Computed values

| formula | symmetry | method | result |
|---|---|---|---|
| yttrium zirconium tungsten nitride Y6Zr3W3N16 | #6 | r2SCAN | volume of the conventional unit cell (28 atoms) 422.0 Å³ |
| Ba2VSbO6 | #225 | r²SCAN-L | conventional cell volume 533.5 Å³; number of formula units Z 4; volume per atom 13.34 Å³ |
| CsAg2Cl3 | Cmcm | PET-MAD-S 1.6 (machine-learned potential) | unit cell volume 744.5 Å³; number of formula units Z 4 |
| FePdCo2 | I4/mmm | PET-OMat-S (machine-learned potential) | unit cell volume (Z = 2) 98.55 Å³ |
| ordered SrS0.5Se0.5 | #160 | r2SCAN | unit cell volume (hexagonal axes) 353.6 Å³; number of atoms in the cell 12 |
| intermetallic LiMgIn | #194 | PBEsol | unit cell volume 119.6 Å³; number of atoms in the cell 6; volume per atom 19.94 Å³ |
| intermetallic BaYLiAg | #139 | r²SCAN+SOC | unit cell volume 475.1 Å³; number of atoms in the cell 16 |
| intermetallic CoRhPt | #107 | r2SCAN | unit cell volume 81.42 Å³; number of formula units Z 2; volume per atom 13.57 Å³ |
| lithium silver tantalum oxide LiAg3Ta4O12 | #161 | r2SCAN | unit-cell volume (hexagonal axes, Z = 6) 1434 Å³; volume per atom 11.95 Å³ |
| SnZn5Se3TeS2 | #8 | PBEsol | unit cell volume (Z = 2) 487.1 Å³; volume per atom 20.30 Å³ |
| Ta3NbCo4Ge4 | P-43m | r2SCAN | unit cell volume 181.8 Å³; number of formula units Z 1 |
| KIO3 | #161 | r2SCAN | volume of the conventional unit cell (hexagonal axes, 30 atoms) 533.3 Å³ |